ScMg5Rh6 in Cmmm
functional: r2SCAN meta-GGA
absorption cross section per unit volume of a small sphere in water from 400 to 700 nm: 23 μm²/μm³
absorption cross section per unit volume of a small sphere in water from 700 to 1350 nm: 6.8 μm²/μm³

Mg2Rh5B3 in P4/mbm
functional: r2SCAN meta-GGA
absorption cross section per unit volume of a small sphere in water from 400 to 700 nm: 16 μm²/μm³
absorption cross section per unit volume of a small sphere in water from 700 to 1350 nm: 7.6 μm²/μm³

ZrAs2 in No. 62
functional: r2SCAN meta-GGA
absorption cross section per unit volume of a small sphere in water from 400 to 700 nm: 7.8 μm²/μm³
absorption cross section per unit volume of a small sphere in water from 700 to 1350 nm: 3.4 μm²/μm³

Y4ZnSeS2 in No. 10
functional: r2SCAN meta-GGA
absorption cross section per unit volume of a small sphere in water from 400 to 700 nm: 31 μm²/μm³
absorption cross section per unit volume of a small sphere in water from 700 to 1350 nm: 8.4 μm²/μm³

Sr2Zn3 in No. 63
functional: r2SCAN meta-GGA
absorption cross section per unit volume of a small sphere in water from 400 to 700 nm: 43 μm²/μm³
absorption cross section per unit volume of a small sphere in water from 700 to 1350 nm: 5.8 μm²/μm³

Ni2PtSe4 in No. 2
functional: r2SCAN meta-GGA
absorption cross section per unit volume of a small sphere in water from 400 to 700 nm: 21 μm²/μm³
absorption cross section per unit volume of a small sphere in water from 700 to 1350 nm: 5.8 μm²/μm³

Mg7Ag2Ga in No. 156
functional: r2SCAN meta-GGA
absorption cross section per unit volume of a small sphere in water from 400 to 700 nm: 10 μm²/μm³
absorption cross section per unit volume of a small sphere in water from 700 to 1350 nm: 5.0 μm²/μm³

HfCo2RuB in P4/mmm
functional: r2SCAN meta-GGA
absorption cross section per unit volume of a small sphere in water from 400 to 700 nm: 8.8 μm²/μm³
absorption cross section per unit volume of a small sphere in water from 700 to 1350 nm: 3.6 μm²/μm³

Ba2AuAl7 in No. 99
functional: r2SCAN meta-GGA
absorption cross section per unit volume of a small sphere in water from 400 to 700 nm: 13 μm²/μm³
absorption cross section per unit volume of a small sphere in water from 700 to 1350 nm: 5.7 μm²/μm³

Rh6Zn5In in No. 71
functional: r2SCAN meta-GGA
absorption cross section per unit volume of a small sphere in water from 400 to 700 nm: 19 μm²/μm³
absorption cross section per unit volume of a small sphere in water from 700 to 1350 nm: 8.1 μm²/μm³

Rh6PtZn in C2/m
functional: r2SCAN meta-GGA
absorption cross section per unit volume of a small sphere in water from 400 to 700 nm: 7.9 μm²/μm³
absorption cross section per unit volume of a small sphere in water from 700 to 1350 nm: 1.5 μm²/μm³

SrLa2Ir in R-3m
functional: r2SCAN meta-GGA
absorption cross section per unit volume of a small sphere in water from 400 to 700 nm: 30 μm²/μm³
absorption cross section per unit volume of a small sphere in water from 700 to 1350 nm: 7.0 μm²/μm³

La8Zn2Al in No. 12
functional: r2SCAN meta-GGA
absorption cross section per unit volume of a small sphere in water from 400 to 700 nm: 15 μm²/μm³
absorption cross section per unit volume of a small sphere in water from 700 to 1350 nm: 3.8 μm²/μm³

DyCo3B2 in No. 191
functional: r2SCAN meta-GGA
absorption cross section per unit volume of a small sphere in water from 400 to 700 nm: 16 μm²/μm³
absorption cross section per unit volume of a small sphere in water from 700 to 1350 nm: 4.7 μm²/μm³

quadruple perovskite NaCu3Ru4O12
functional: r²SCAN+U
absorption cross section per unit volume of a small sphere in water from 400 to 700 nm: 14 μm²/μm³
absorption cross section per unit volume of a small sphere in water from 700 to 1350 nm: 14 μm²/μm³

BaMgZn in No. 12
functional: r2SCAN meta-GGA
absorption cross section per unit volume of a small sphere in water from 400 to 700 nm: 23 μm²/μm³
absorption cross section per unit volume of a small sphere in water from 700 to 1350 nm: 7.4 μm²/μm³